Simulation summary

At the DFT-r2SCAN level, orthorhombic SrCdTl in Pnma, #62 shows a volume of the unit cell of 357.4 Å³ and a number of atoms in the cell of 12. According to DFT-r2SCAN, orthorhombic TiMo<sub>2</sub>TaSi<sub>4</sub> in Pmm2, #25 has a volume of the unit cell of 118.7 Å³, a number of atoms in the cell of 8 and a volume per atom of 14.84 Å³. At the r2SCAN+rVV10 level, triclinic NaMo<sub>3</sub>Tc<sub>3</sub>Te<sub>3</sub>Se<sub>5</sub> in P1, #1 shows a volume of the unit cell of 333.2 Å³, a number of formula units Z of 1 and a volume per atom of 22.21 Å³. At the DFT (LDA) level, hexagonal SnSe in P6<sub>3</sub>/mmc, #194 shows a volume of the unit cell of 102.7 Å³, a number of atoms in the cell of 4 and a volume per atom of 25.67 Å³. At the DFT-r2SCAN level, orthorhombic Mo<sub>3</sub>Nb in Cmcm, #63 shows a volume of the unit cell (16 atoms) of 258.1 Å³. At the r2SCAN+U level, triclinic Cu<sub>3</sub>Mn<sub>2</sub>F<sub>12</sub>·12H<sub>2</sub>O in P-1, #2 shows a volume of the unit cell (53 atoms) of 453.7 Å³ and a volume per atom of 8.560 Å³. According to EAM (force field), cubic TiCo<sub>4</sub>Cu in F-43m, #216 has a volume of the unit cell (24 atoms) of 302.9 Å³ and a volume per atom of 12.62 Å³. According to DFT-r2SCAN, CaBaTi2O6 in Amm2 has a volume of the unit cell of 252.4 Å³ and a number of atoms in the cell of 20. At the DFT-PBEsol level, monoclinic Hg<sub>2</sub>MgZn<sub>3</sub>Se<sub>6</sub> in Cc, #9 shows a volume of the unit cell of 1200 Å³ and a number of formula units Z of 4. According to DFT-PBE, orthorhombic LiBO<sub>2</sub> in Pna2<sub>1</sub>, #33 has a volume of the unit cell of 117.9 Å³ and a number of atoms in the cell of 16. According to DFT-PBEsol, tetragonal Pt<sub>4</sub>Zn<sub>3</sub>Ga in I4/mmm, #139 has a volume of the unit cell (16 atoms) of 225.4 Å³ and a volume per atom of 14.09 Å³. At the DFT-PBEsol level, orthorhombic MoSi in Cmmm, #65 shows a volume of the unit cell (Z = 2) of 56.78 Å³.